Simulation summary

Within r²SCAN, Y4AsSe3 [I4/mmm, tetragonal] is found to have an unscreened plasma energy of the conduction electrons of 5.10 eV, a lowest principal unscreened plasma frequency of 3.74 eV, a ħω of the lowest plasmon of 2.16 eV, a width of the transparency window above the plasmon of 0.00 eV, a plasmonic FOM (−Re ε/Im ε) at 633 nm of 1.3 and a solar absorptance α_s (opaque) of 40 %.

Within HSE, Ge7C [Pmm2, orthorhombic] is found to have a lowest optical phonon frequency at Γ (imaginary shown as negative) of 73.12 cm⁻¹.